According to SevenNet-l3i5 (machine-learned potential), Cs3Ag2Br [P4/mmm] has a unit cell volume of 267.1 Å³ and a number of formula units Z of 1.
At the r2SCAN+U level, VZnNaF$_{6}$ [P$\bar{3}$1c] shows a unit cell volume (Z = 2) of 229.3 Å³.
At the r2SCAN+rVV10 level, Cu8Cd4Sn3RuTe8Se8 [Imm2] shows a unit cell volume (Z = 2) of 1679 Å³ and a volume per atom of 26.23 Å³.
According to r2SCAN+D3(BJ), Ga$_{2}$SiSe [I$\bar{4}$2d] has a unit cell volume of 365.1 Å³, a number of atoms in the cell of 16 and a volume per atom of 22.82 Å³.
According to r²SCAN, IrTi [Cmmm] has a unit cell volume of 118.7 Å³ and a number of atoms in the cell of 8.
According to DFT-LDA, AlSb [Pmmn] has a unit cell volume of 90.29 Å³, a number of formula units Z of 2 and a volume per atom of 22.57 Å³.
At the MACE-MPA-0 (machine-learned potential) level, B31 NiSi shows a unit cell volume (Z = 4) of 96.62 Å³.
At the r²SCAN level, MgY$_{3}$N$_{2}$ [P6$_{3}$/mmc] shows a unit cell volume (12 atoms) of 235.2 Å³ and a volume per atom of 19.60 Å³.
At the r2SCAN+rVV10 level, VTa$_{2}$Se$_{6}$ [C2/m] shows a unit cell volume of 412.4 Å³ and a number of atoms in the cell of 18.
According to r2SCAN+D3, BaLaO2Br [I41/amd] has a unit cell volume of 964.0 Å³ and a number of atoms in the cell of 40.
According to r²SCAN, Ti$_{3}$HfP [Pnma] has a unit cell volume (Z = 4) of 340.2 Å³.
At the optB88-vdW level, PtIrNiAl [R3m] shows a unit cell volume (hexagonal axes) of 339.5 Å³ and a number of formula units Z of 6.